Calculated properties

IrB3S3 in Cmc21 / r2SCAN / cell volume (28 atoms) 341.3 Å³
Ca6SbP5 in P31m, No. 157 / r2SCAN / cell volume (Z = 1) 307.7 Å³
NbWC2 in Pmm2 / revTPSS / cell volume (Z = 1) 43.78 Å³
NbNiAs2 in Pnma, No. 62 / r2SCAN / cell volume 246.9 Å³ / number of formula units Z 4